Computed values

monoclinic AsS₂ in P2₁, #4
functional: r²SCAN+rVV10
volume of the conventional unit cell (24 atoms): 544.8 Å³
volume per atom: 22.70 Å³

monoclinic AlTlBiAsTe₄ in P2/m, #10
functional: DFT (LDA)
volume of the conventional unit cell: 230.0 Å³
number of formula units Z: 1
volume per atom: 28.76 Å³

rhombohedral CoCO₃ in R3̄c, #167
functional: PBE+U
volume of the conventional unit cell (hexagonal axes, 30 atoms): 289.2 Å³

hexagonal Sc₂CCl in P6₃/mmc, #194
functional: DFT-r2SCAN
volume of the conventional unit cell: 126.1 Å³
number of atoms in the cell: 8
volume per atom: 15.76 Å³

trigonal Mg₃Be₈Al₆GeSiN₁₆ in P3m1, #156
functional: DFT-r2SCAN
volume of the conventional unit cell: 316.0 Å³
number of atoms in the cell: 35

SrAu4Zn in P-6m2
functional: DFT-r2SCAN
volume of the conventional unit cell: 125.2 Å³
number of formula units Z: 1

tetragonal Cu₂ZnPbS₄ in P4̄2m, #111
functional: DFT-PBEsol
volume of the conventional unit cell: 161.7 Å³
number of atoms in the cell: 8

tetragonal Ni₄Cu₂₀Be₂₂PbSn in P4mm, #99
functional: DFT-r2SCAN
volume of the conventional unit cell (Z = 1): 498.7 Å³
volume per atom: 10.39 Å³

orthorhombic LaSc₃ in Cmmm, #65
functional: DFT-r2SCAN
volume of the conventional unit cell (Z = 2): 217.4 Å³

orthorhombic TiCl₃ in Cmcm, #63
functional: DFT-PBE
volume of the conventional unit cell (16 atoms): 496.0 Å³

monoclinic NiCr₂S₄ in C2/m, #12
functional: DFT-r2SCAN
volume of the conventional unit cell: 226.0 Å³
number of atoms in the cell: 14
volume per atom: 16.14 Å³

Cu2HgSiS4 in I-42m
functional: DFT-PBEsol
volume of the conventional unit cell: 301.0 Å³
number of formula units Z: 2

monoclinic Mg₆SeS₅ in C2/m, #12
functional: DFT-r2SCAN
volume of the conventional unit cell (24 atoms): 434.2 Å³

α-SeO₂
functional: HSE06+D3
volume of the conventional unit cell (24 atoms): 345.1 Å³

InPS4 in I-4
functional: DFT-r2SCAN
volume of the conventional unit cell (12 atoms): 299.6 Å³

monoclinic UVMoO₆ in Cm, #8
functional: PET-OMat-S (machine-learned potential)
volume of the conventional unit cell (Z = 2): 237.0 Å³
volume per atom: 13.16 Å³

rhombohedral CsNbCl₆ in R3̄m, #166
functional: DFT-r2SCAN
volume of the conventional unit cell (hexagonal axes, Z = 3): 783.3 Å³
volume per atom: 32.64 Å³

monoclinic ZnAlSiN₃ in P2₁, #4
functional: DFT-r2SCAN
volume of the conventional unit cell: 124.2 Å³
number of atoms in the cell: 12

trigonal NaAu₃Se₂ in P3̄m1, #164
functional: DFT-HSE06
volume of the conventional unit cell (6 atoms): 169.1 Å³

orthorhombic LaPd in Cmcm, #63
functional: MACE-MPA-0 (machine-learned potential)
volume of the conventional unit cell: 208.0 Å³
number of formula units Z: 4

monoclinic Ge₅Te₆ in Cc, #9
functional: DFT-r2SCAN
volume of the conventional unit cell (44 atoms): 1494 Å³
volume per atom: 33.95 Å³

Sc3RbCu2O6 in C2/m
functional: DFT-r2SCAN
volume of the conventional unit cell (24 atoms): 339.4 Å³
volume per atom: 14.14 Å³

B2GaAl2N5 in I-4m2
functional: TM
volume of the conventional unit cell (20 atoms): 172.8 Å³
volume per atom: 8.642 Å³

trigonal TaV₂N₃ in P31m, #157
functional: DFT-PBEsol
volume of the conventional unit cell: 134.3 Å³
number of formula units Z: 2

hexagonal FeCo₄Ir in P6̄m2, #187
functional: DFT-r2SCAN
volume of the conventional unit cell: 70.74 Å³
number of atoms in the cell: 6

tetragonal ZrZn₂Sb in I4̄m2, #119
functional: OFR2
volume of the conventional unit cell: 145.7 Å³
number of formula units Z: 2

tetragonal SrCaO₂ in I4₁/amd, #141
functional: rigid-ion Morse (force field)
volume of the conventional unit cell: 244.7 Å³
number of formula units Z: 4

orthorhombic NaRu₂GeN in Cmcm, #63
functional: DFT-r2SCAN
volume of the conventional unit cell (Z = 4): 302.8 Å³

LiScIrP in F-43m
functional: MACE-MPA-0 (machine-learned potential)
volume of the conventional unit cell (Z = 4): 229.3 Å³

monoclinic TiTa₂SnSe₈ in P2/m, #10
functional: rev-vdW-DF2
volume of the conventional unit cell: 278.5 Å³
number of atoms in the cell: 12

tetragonal ScTi₂Ir₃ in P4/mmm, #123
functional: DFT-r2SCAN
volume of the conventional unit cell (Z = 1): 93.12 Å³

orthorhombic Ni₂RhGe in Fmmm, #69
functional: DFT-r2SCAN
volume of the conventional unit cell: 388.5 Å³
number of formula units Z: 8